Simulation summary

r2SCAN meta-GGA predicts that ScHfZrIn (P4/nmm) has a volume dependence of the magnetic moment, ∂ln m/∂ln V of 4.36 and a bulk modulus under hydrostatic loading of 87.3 GPa. r2SCAN+rVV10 gives Fm-3m TiC(100) on P-4m2 AlInP2(100) [zincblende (110)] a minimum interfacial distance of 1.81 Å and an interface dipole of 0.132 eV. HSE06+BSE predicts that Mg$_2$ZrO$_4$ (Pbam) has a binding energy E$_b$ of the lowest-energy direct exciton of 0.745 eV, an excitation energy of the lowest-lying bright excitonic state of 4.841 eV and a refractive index at 589 nm including excitonic effects of 1.976. r2SCAN meta-GGA gives Cu$_3$SF$_2$ (Imm2) a small-sphere absorption in water over the 400–700 nm range of 18 μm²/μm³ and a small-sphere absorption in water over the 700–1350 nm range of 8.8 μm²/μm³. HISS predicts that C$_{16}$H$_{11}$ClO (P1) (+2.25% strain along [010], no Poisson relaxation) has a computed direct band gap of 3.415 eV and a hole effective mass (harmonic mean over directions) of 2.887 m0. r2SCAN+rVV10 gives CaAuBi (F$\bar{4}$3m) a mean phonon frequency of 110 cm^-1, a Debye temperature from the mean lattice vibrational frequency of 211 K, a width of the widest forbidden frequency range between phonon bands of 74 cm^-1, a phonon zero-point energy E$_{ZP}$ of 20.4 meV/atom and a mass-specific isochoric heat capacity at 298 K of 0.163 kJ/(kg K). r2SCAN meta-GGA gives NbRuSi (Ima2) a PDOS(E$_F$) of niobium 4d orbitals per eV per atom of Nb of 0.98, a PDOS(E$_F$) of ruthenium 4d orbitals per eV per atom of Ru of 0.74 and a PDOS(E$_F$) of silicon 3p orbitals per eV per atom of Si of 0.096. r2SCAN+U gives the (10$\bar{1}$4) facet of MnFe$_6$In$_3$GaTiO$_{18}$ (P3) an E$_{surf}$ of 1.38 J/m². r2SCAN meta-GGA gives AlAsO$_4$ (P3$_1$21) (temp. 600 K) a median free path ℓ of the phonons that carry heat of 11 nm, a v$_{median}$ of heat-carrying phonons of 2.9 km s⁻¹ and a median heat-carrier lifetime of 4.4 ps. r2SCAN meta-GGA predicts that RuZnSn$_4$ (I4/mcm) has a real part of the dielectric function at 633 nm of 16 and an ε$_2$ at 633 nm of 34. DFT (PBEsol) predicts that HgZrF$_6$ (R$\bar{3}$) has a lowest ω$_{opt}$(Γ) (< 0 if imaginary) of 41.60 cm^-1, a mean electronic dielectric constant ε$_∞$ of 2.425, a n$_∞$ (orientational average) of 1.557 and a double refraction (n$_e$ − n$_o$) of 0.010. r2SCAN+rVV10 gives the Cr(100)/InSe monolayer junction (remark: the sheet didn't stay whole) an unrelaxed work of adhesion of 4.98 J/m², an interfacial separation d$_{int}$ of 1.66 Å, a work function Φ of the contact of 4.16 eV and an E$_{vac}$(with sheet) − E$_{vac}$(without sheet) of 1.19 eV. AMSET without the carriers' screening of phonons (r2SCAN's bands fitted to HSE06's, with spin-orbit coupling) gives In$_2$Te$_2$S (Cc) a hole mobility at 600 K (AMSET) of 9 cm²/Vs, a p-type PF_max (AMSET, 600 K) of 6.3 μW/(cm K²), a thermoelectric power from AMSET for 10¹⁹ holes/cm³ at 600 K of 388 μV K⁻¹, a ZT_max (p-type, T = 600 K, κ$_{ph}$ assumed) of 0.29, a hole mobility μ$_h$ at 600 K along the second-highest-mobility axis (AMSET) of 8 cm²/Vs and an inverse hole lifetime due to polar phonons in the impurity-free crystal at 600 K of 221.3 per ps. r2SCAN meta-GGA predicts that Hf$_2$Al$_6$Ge (C2/m) has an ε″ (interband, 3 eV) of 21 and an ε″ (interband, 5 eV) of 8.4. r2SCAN meta-GGA predicts that Ca$_2$Cu$_2$Ge$_3$ (Cmcm) has an E$_{form}$ of -0.48 eV atom⁻¹. DFT-LDA gives a neutral Sb vacancy in a sheet of SbAsO3 (30-atom cell) (remark: doubtful) an ionization potential (IP) of 6.49 eV.